First-principles data

formula & space group & case & functional & result \\
\hline
GaNbO4 & I-4 & at the lattice parameters of GaVO4 & HISS & theoretical smallest valence-to-conduction band gap at the same k-point 7.519 eV \\
As6Cu4Pd2Sr3 & I-4m2 & (116) slab & r2SCAN & surface energy σ 0.66 J m⁻² \\
AlSb/AlAs0.375Sb0.625 on AlAs0.375Sb0.625(001) & - & - & HSE06 + SOC & CBO (AlAs0.375Sb0.625 − AlSb) -0.0755 eV; VBO (AlSb − AlAs0.375Sb0.625) 0.327 eV; theoretical band gap Eg of AlSb 1.24 eV; theoretical band gap Eg of AlAs0.375Sb0.625 1.49 eV \\
Cr2RhTe6 & P-31m & - & r2SCAN+rVV10 & electric field gradient Vzz at Cr 0.02 ×10²¹ V/m²; electric field gradient Vzz at Rh 0.39 ×10²¹ V/m²; quadrupole asymmetry parameter for rhodium 0.00; electric field gradient Vzz at Te 15.2 ×10²¹ V/m²; quadrupole asymmetry parameter for tellurium 0.22 \\